PBE run on rhombohedral BaSnF6 (R-3) finished: density = 4.87 g/cm³, energy above competing phases = -136 meV/atom, cohesive energy = 4.57 eV/atom
r2SCAN+D4 run on ScHSe2 (Cmc21) finished: density = 3.70 g/cm³, energy above competing phases = 29 meV/atom
r²SCAN run on LiBO2 (Pna21) finished: density = 2.88 g/cm³, energy above competing phases = -27 meV/atom, cohesive energy = 5.93 eV/atom; vs observed: LiBO2 (P21/c): density 2.18 g/cm³
r2SCAN+rVV10 run on trigonal CaCu2S2 (P-3m1) finished: density = 4.55 g/cm³, energy above competing phases = 16 meV/atom, cohesive energy = 4.44 eV/atom